* cubic ZrB12(110) contact on perovskite GdGaO3(100): r2SCAN+rVV10 with HSE06 band edges (remark: this method failed a lab check: a barrier's change between two metals on one substrate; 4f levels left out) φBn 1.56 eV, φBp 4.27 eV
* Ag(001) on HfSiO4(100) (zircon structure): r2SCAN+rVV10 with HSE06 band edges φBn 2.58 eV
* body-centered tetragonal In(101) contact on cubic CsBr(110): r2SCAN+rVV10 with HSE06 band edges (remark: this method failed a lab check: a barrier's change between two metals on one substrate) φBn 2.55 eV, φBp 3.02 eV
* Rh(001) on top of Zr-terminated SrZrO3(101) (orthorhombic perovskite type): r2SCAN+rVV10 with HSE06 band edges φBn 2.46 eV
* TaC(100) contact to 1L GaSe: r2SCAN+rVV10 with HSE06 band edges (remark: this method failed a lab check: a barrier's change between two contacts, against spectra) φBn 0.392 eV, φBp 2.60 eV
* Tl(0001) on top of ThO2(111) (fluorite type): r2SCAN+rVV10 with HSE06 band edges φBn 2.29 eV
* LaZn/β-Ga2O3(100) contact: r2SCAN with HSE06 band edges (remark: this method failed its lab check) φBn 0.01 eV, φBp 4.18 eV
* Fm-3m Ag(100) on Pa-3 ZnSe2(100): r2SCAN+rVV10 with HSE06 band edges (remark: this method failed a lab check: a barrier's change between two metals on one substrate) φBn 1.65 eV, φBp 0.00234 eV
* amorphous ScN0.39O0.91/1L WSe2 stack: r2SCAN with hybrid band edges (remark: a learned potential made the glass; this method failed its lab check) conduction band discontinuity (ScN0.39O0.91 relative to WSe2) 1.882 eV, valence band discontinuity (barrier for holes) 0.324 eV
* tetragonal WSi2(110) contact on β-BaO2H2(10-1): r2SCAN+rVV10 with HSE06 band edges (remark: this method failed a lab check: a barrier's change between two metals on one substrate) φBn 2.51 eV, φBp 3.97 eV
* amorphous CaZrO3/4H-SiC stack: r2SCAN with hybrid band edges (remark: a learned potential made the glass; this method failed a lab check: barrier for electrons) conduction band discontinuity (CaZrO3 relative to 4H-SiC) 0.176 eV
* IrSi/AlGaN2(000-1) contact: r2SCAN with HSE06 band edges (remark: this method failed its lab check) φBn 1.75 eV, φBp 2.43 eV
* amorphous Ta0.6Hf0.4O2.3/GaN stack: r2SCAN with hybrid band edges (remark: a learned potential made the glass; this method failed a lab check: barrier for electrons) conduction band discontinuity (Ta0.6Hf0.4O2.3 relative to GaN) 1.561 eV
* tetragonal Ni3P(101) contact on tetragonal Ba2TiSi2O8(100): r2SCAN+rVV10 with HSE06 band edges (remark: this method failed a lab check: a barrier's change between two metals on one substrate) φBn 1.64 eV, φBp 4.22 eV
* hexagonal Hf(10-10) contact on 4H SiC(10-10): r2SCAN+rVV10 with HSE06 band edges (remark: this method failed a lab check: a barrier's change between two metals on one substrate) φBn 1.59 eV, φBp 1.55 eV
* rock-salt NdTe(100) contact on hexagonal WSe2(0001): r2SCAN+rVV10 with HSE06 band edges (remark: this method failed a lab check: a barrier's change between two metals on one substrate; 4f levels left out) φBn 0.333 eV, φBp 1.08 eV